Calculated properties

Y3PtAl5 [P-62m] was studied in r²SCAN, where its bulk modulus equals 92 GPa.

Within r²SCAN, GdO<sub>12</sub>Sc<sub>4</sub>Y<sub>3</sub> [Pm] is found to have a bulk modulus of 178 GPa.

Cr<sub>3</sub>PSi [Cmcm] was studied in SevenNet-0 (machine-learned potential), where its bulk modulus equals 200 GPa.

BaO<sub>2</sub>Pb<sub>2</sub>Te [P2<sub>1</sub>/m] was studied in r2SCAN+rVV10, where its bulk modulus equals 31 GPa.

AgLa<sub>2</sub>Pd<sub>5</sub> [I4/mmm] was studied in r²SCAN, where its bulk modulus equals 112 GPa.

Be<sub>8</sub>Co<sub>4</sub>Sc [I4/mmm] was studied in r²SCAN, where its bulk modulus equals 140 GPa.

Within r²SCAN, AgGa<sub>3</sub>La<sub>2</sub>Pd<sub>4</sub> [P-4m2] is found to have a bulk modulus of 95 GPa.

Within r²SCAN, NbCoSi [Pnma] is found to have a bulk modulus of 235 GPa.